Simulation summary

r²SCAN gives rhombohedral ordered CuCo2Sn0.75Si0.25 (No. 166) (remark: doubtful) a unit cell volume (hexagonal axes) of 596.2 Å³ and a number of atoms in the cell of 48.

GGA-PBEsol predicts that cinnabar-type HgTe has a conventional cell volume (6 atoms) of 178.8 Å³ and a volume per atom of 29.81 Å³.

r²SCAN+U predicts that monoclinic CuFe2F8·2H2O (No. 15) has a unit cell volume (68 atoms) of 735.8 Å³.

GGA-PBEsol gives La2AgCu (Pmc21) a unit cell volume of 203.1 Å³ and a number of atoms in the cell of 8.

vdW-DF3-opt2 predicts that cubic Rh2AgGe (No. 225) has a unit cell volume of 233.7 Å³ and a number of atoms in the cell of 16.

PET-OMat-S (machine-learned potential) gives orthorhombic Ag2SnTiTe4 (No. 42) a cell volume of 1108 Å³ and a number of atoms in the cell of 32.

r²SCAN predicts that rhombohedral La6Ru2RhPt (No. 146) has a unit-cell volume (hexagonal axes) of 885.0 Å³ and a number of formula units Z of 3.

SevenNet-0+D3(BJ) (machine-learned potential) gives rhombohedral SbGaAs2 (No. 160) a volume of the unit cell (hexagonal axes) of 328.4 Å³ and a number of atoms in the cell of 12.

PET-OMat-S (machine-learned potential) predicts that tetragonal Pt4Ni (No. 139) has a volume of the conventional unit cell of 146.7 Å³, a number of atoms in the cell of 10 and a volume per atom of 14.67 Å³.

r²SCAN gives monoclinic Cu2HfTe3 (No. 12) a conventional cell volume of 601.9 Å³ and a number of formula units Z of 4.

r²SCAN+rVV10 predicts that orthorhombic HgZn3STe3 (No. 38) has a cell volume V of 437.6 Å³, a number of formula units Z of 2 and a volume per atom of 27.35 Å³.

GGA-PBEsol predicts that B11 TiCu has a unit cell volume of 55.00 Å³, a number of atoms in the cell of 4 and a volume per atom of 13.75 Å³.

rev-vdW-DF2 gives cubic Ne63Cl (No. 225) a conventional cell volume (256 atoms) of 5760 Å³ and a volume per atom of 22.50 Å³.

r²SCAN gives CaAlSiH (P3m1) a volume of the conventional unit cell of 69.76 Å³ and a number of formula units Z of 1.

r²SCAN+rVV10 gives B-Ta2O5 a unit-cell volume of 331.0 Å³ and a number of formula units Z of 4.

r²SCAN predicts that Zr2V2C3 (C2/m) has a cell volume V of 173.9 Å³ and a number of formula units Z of 2.

PW91 predicts that CsCl-type HfOs has a unit cell volume (Z = 1) of 34.61 Å³.

r²SCAN+rVV10+SOC gives CaPdAu (Imma) a unit cell volume of 233.5 Å³ and a number of atoms in the cell of 12.

MACE-MPA-0 (machine-learned potential) predicts that rhombohedral BiAl3O6 (No. 146) has a unit-cell volume (hexagonal axes, 30 atoms) of 309.5 Å³.

r²SCAN predicts that cubic VWSi (No. 216) has a unit cell volume (12 atoms) of 204.1 Å³ and a volume per atom of 17.01 Å³.

GGA-PBEsol predicts that trigonal CaSn2Te3 (No. 164) has a conventional cell volume of 189.5 Å³ and a number of formula units Z of 1.

r²SCAN gives rhombohedral ErCo12B6 (No. 166) a unit cell volume (hexagonal axes, Z = 3) of 552.9 Å³.

GGA-PBEsol predicts that rhombohedral La2YNi9 (No. 166) has a volume of the unit cell (hexagonal axes) of 515.9 Å³ and a number of formula units Z of 3.

MS2 predicts that trigonal LuYO3 (No. 156) has a unit-cell volume (Z = 1) of 64.14 Å³.